Calculated properties

compound	symmetry	functional	remark	result
AgZnF3	Pm-3m	HSE06	-	unit cell volume 65.35 Å³; number of atoms in the cell 5
Cd2SnO4	Fd-3m	PBE	-	unit cell volume 806.5 Å³; number of formula units Z 8
L12 PtAu3	Pm-3m	r²SCAN	-	unit cell volume 67.61 Å³; number of atoms in the cell 4
PrMnTiSn2	I-4m2	MACE-MPA-0 (machine-learned potential)	-	unit cell volume (10 atoms) 230.9 Å³
Pd4SiGe3	Pm	MACE-MPA-0 (machine-learned potential)	-	unit cell volume 127.9 Å³; number of formula units Z 1
CaFe2O4	P-1	PBE	not the ground state	unit cell volume (14 atoms) 161.6 Å³
Pb2SnSeS2	C2/c, monoclinic	r²SCAN	-	unit cell volume (24 atoms) 646.3 Å³
CsNaV2O6	I4/m, tetragonal	r²SCAN	-	unit cell volume 753.2 Å³; number of atoms in the cell 40; volume per atom 18.83 Å³
BaCd2N2	P-3m1, trigonal	HISS+SOC	-	unit cell volume (Z = 1) 87.45 Å³; volume per atom 17.49 Å³
Mn3Ni	P-6m2, hexagonal	PBEsol	-	unit cell volume (Z = 1) 41.16 Å³; volume per atom 10.29 Å³
InGa5N6	Cm, monoclinic	PET-OMat-S (machine-learned potential)	-	unit cell volume (Z = 2) 298.4 Å³
OsPdAs	F-43m, cubic	r2SCAN+SOC	-	unit cell volume 191.6 Å³; number of atoms in the cell 12
Ag4CuIn	P3m1, trigonal	r²SCAN	-	unit cell volume (Z = 1) 104.2 Å³
Ga2SbP3	I-4m2, tetragonal	PBEsol	-	unit cell volume 275.4 Å³; number of atoms in the cell 12; volume per atom 22.95 Å³
Pb4Se2STe	Cmmm, orthorhombic	SevenNet-l3i5 (machine-learned potential)	-	unit cell volume 489.5 Å³; number of formula units Z 2
Pb2WF8	P-1, triclinic	r2SCAN+U+rVV10	-	unit cell volume (11 atoms) 157.0 Å³
NbNi2	I4/mmm, tetragonal	MACE-MPA-0 (machine-learned potential)	-	unit cell volume (Z = 2) 80.68 Å³
Sr2HfSnO6	Fm-3m, cubic	r2SCAN+SOC	-	unit cell volume (Z = 4) 546.0 Å³
AuAgCu2	Pmmm, orthorhombic	PBEsol	-	unit cell volume 56.53 Å³; number of formula units Z 1
Na5Cu7O6	Immm, orthorhombic	HSE06	-	unit cell volume (Z = 4) 1078 Å³
Cs2H2SSe	P1, triclinic	HSE06	-	unit cell volume 201.8 Å³; number of atoms in the cell 6
HfZrAg	I4mm, tetragonal	MACE-MPA-0 (machine-learned potential)	-	unit cell volume 126.4 Å³; number of atoms in the cell 6
AgInSn	Ima2, orthorhombic	r2SCAN+rVV10	-	unit cell volume (12 atoms) 270.2 Å³; volume per atom 22.51 Å³
orthorhombic NiGe	-	PBE	-	unit cell volume (Z = 4) 111.8 Å³